DFT results

| formula | symmetry | functional | remark | result |
|---|---|---|---|---|
| Y7Te8I5 | Imm2 | r2SCAN+rVV10 | - | ΔH$_f$ -1.6 eV/atom |
| tetragonal GeS$_2$ | I-42d | PBEsol+SOC | - | electron effective mass m* 0.77 m_0 |
| TiIn$_7$ | Amm2 | r²SCAN | - | volume 25 Å³/atom |
| antifluorite Mg$_2$Ge | Fm-3m | r2SCAN+rVV10 | without LO-TO splitting | highest phonon wavenumber at q = 0 (without LO–TO splitting) 265 cm^-1 |
| IrRhCu$_6$ | P-6m2 | GGA-PBEsol | - | bulk modulus B$_0$ 203 GPa |
| AcCuSn | I4$_1$md | r²SCAN | - | density ρ 8.28 g/cm^3; cohesive energy 4.15 eV/atom; D(E$_F$) 0.718 per eV per atom |
| ZrTiH$_2$ | Pmmm | GGA-PBE | - | lattice parameter along the a axis 3.067 Å; b-axis length 3.147 Å; c 4.794 Å |
| BaRh$_3$Pb$_2$ | P6mm | r²SCAN | - | ΔH$_f$ -0.3 eV/atom |
| Mg$_5$SeS$_4$ | R-3m | r2SCANh | - | volume 18 Å³/atom |
| AgZnIn$_4$ | I422 | r²SCAN | - | density ρ 7.89 g/cm^3; cohesive energy 2.33 eV/atom; D(E$_F$) 0.364 per eV per atom |
| dimerized HO–Si(O)(O)–Si–F surface strained by +0.5% | - | GGA-PBE | - | energy cost of strain and steric crowding 0.63 eV per dimer; ionisation potential 5.30 eV |
| YNbC2 | P-6m2 | r²SCAN | - | density ρ 6.30 g/cm^3; cohesive energy 6.93 eV/atom; D(E$_F$) 0.335 per eV per atom |